DFT results

r²SCAN+U+rVV10 run on Cu3(SeO3)2I2 (C2/m) finished: largest spin moment within a sphere = 0.63 μB
LDA run on LaYO3 (P-6m2), under biaxial strain of +0.8% in the (0001) plane finished: computed smallest direct gap = 1.951 eV